{"formula": "zircon-type YPO4", "case": "conduction electrons", "xc": "r2SCAN with spin–orbit coupling", "900 K Seebeck coefficient when doped to 1e+18 carriers per cubic centimeter [μV K⁻¹]": -819, "900 K Seebeck coefficient when doped to 1e+19 carriers per cubic centimeter [μV K⁻¹]": -621, "900 K Seebeck coefficient when doped to 1e+20 carriers per cubic centimeter [μV K⁻¹]": -423, "900 K Seebeck coefficient when doped to 1e+21 carriers per cubic centimeter [μV K⁻¹]": -229}
{"formula": "rhombohedral Ga4HgAs4S", "sg": "No. 160", "case": "conduction electrons", "xc": "HSE06 with spin–orbit coupling", "900 K Seebeck coefficient when doped to 1e+18 carriers per cubic centimeter [μV K⁻¹]": -308, "900 K Seebeck coefficient when doped to 1e+19 carriers per cubic centimeter [μV K⁻¹]": -140}
{"formula": "vacancy-ordered double perovskite ZrCs2Cl6", "case": "conduction electrons", "xc": "HSE06 with spin–orbit coupling", "900 K Seebeck coefficient when doped to 1e+18 carriers per cubic centimeter [μV K⁻¹]": -818, "900 K Seebeck coefficient when doped to 1e+19 carriers per cubic centimeter [μV K⁻¹]": -619, "900 K Seebeck coefficient when doped to 1e+20 carriers per cubic centimeter [μV K⁻¹]": -420, "900 K Seebeck coefficient when doped to 1e+21 carriers per cubic centimeter [μV K⁻¹]": -221}
{"formula": "BaSr2Bi2", "sg": "P-3m1", "case": "electrons", "xc": "r2SCAN with spin–orbit coupling", "remark": "The undoped crystal's own electrons and holes change the coefficient by 10 μV/K or more up to 10¹⁸ per cm³ at 900 K, and the second set's often at heavier doping and lower temperature too. Those values hang on the gap, and on giving electrons and holes the same relaxation time. r2SCAN usually makes a gap too narrow. HSE06 gives these bands a gap of 1.01 eV", "900 K Seebeck coefficient when doped to 1e+18 carriers per cubic centimeter [μV K⁻¹]": -628, "900 K Seebeck coefficient when doped to 1e+19 carriers per cubic centimeter [μV K⁻¹]": -497, "900 K Seebeck coefficient when doped to 1e+20 carriers per cubic centimeter [μV K⁻¹]": -303, "900 K Seebeck coefficient when doped to 1e+21 carriers per cubic centimeter [μV K⁻¹]": -126}